Simulation summary

Sr6Ga5N(10-14) surface (space group R-3c, #167) by RPBE => adsorption energy of whole NH3 in RPBE -0.52 eV